{"formula": "Mn3Pt2", "sg": "P4/mmm", "xc": "LDA", "remark": "not the ground state; doubtful", "magnetic moment per formula unit [μB]": 8.50}